First-principles data

- half-Heusler TiPtSn, temperature: 300, mass of: Pt, mass: 106.4: Boltzmann equation in r2SCAN, with Pt's mass set to 106.4 wave-like tunneling fraction of the lattice thermal conductivity at 300 K from the Boltzmann transport equation in r2SCAN with the mass of one element altered 0.44 %, Γ_4ph/Γ_total of heat-carrying phonons at 300 K (r2SCAN, BTE, mass of one element changed) 3.9 %, phonon MFP at 50% κL accumulation at 300 K from the r2SCAN BTE with the atomic mass of one element modified 99.6 nm, BTE-calculated LTC along the a axis at 300 K using r2SCAN with one element assigned a different mass 17.89 W/(m K), κl,b (300 K, BTE, r2SCAN, mass substitution on one element) 17.89 W/(m K), c-axis lattice thermal conductivity at 300 K from the Boltzmann transport equation in r2SCAN with the atomic mass of one element altered 17.89 W/(m K)